Simulation summary

TaFeB3 [Cmcm] by r2SCAN meta-GGA -> mean Bader basin volume (Ta) 10.8 Å³, mean Bader basin volume (Fe) 9.4 Å³, mean Bader basin volume (B) 7.8 Å³
RhPdSb [P4/nmm] by r2SCAN meta-GGA -> colour CIELAB (L*) 81, colour CIELAB (a*) 0.00, colour CIELAB (b*) 7, colour CIELAB (C*) 7
C10H22Cl4N2Pt [P21/c] by r2SCAN+rVV10 -> energy above hull 72 meV/atom, cohesive energy 4.15 eV/atom, density 2.34 g/cm³, formation energy with spin-orbit coupling -0.315 eV/atom
C3H5AuClN [P21/m], at 0.5 GPa by r2SCAN+D3(BJ) (remark: without LO-TO splitting) -> highest zone-center phonon 3147 cm-1